DFT results

Compound  Space group  Functional  Bandgap calculated with spin–orbit coupling (SOC) [eV]
Ta₂Se₂S  P2₁/m  hybrid DFT (HSE06)  0.00
Sr₁₇Ta₁₀S₄₂  P1  hybrid DFT (HSE06)  2.62
HgGaBr  P3m1  r2SCAN+rVV10  0.00
Ca2GaSn  Amm2  DFT (r2SCAN)  0.00